Calculated properties

1. parkerite-type Ni3Bi2Se2: r2SCAN meta-GGA calculated energy band gap 0.00 eV
2. orthorhombic SnClF in Pnma, No. 62, gap: HSE06, wavelength: 532, thickness: 500: PBE with spin-orbit coupling, by independent particles and with the shift to HSE06's gap electronic part of the relative permittivity at the IPA level with spin-orbit effects 4.17
3. tetragonal Cs2BiClF4 in P4/mmm, No. 123: HSE06 hybrid DFT calculated energy band gap 4.59 eV
4. trigonal InGa2P2As in P3m1, No. 156: r2SCAN meta-GGA directionally averaged hole effective mass (harmonic mean) 0.170 m_e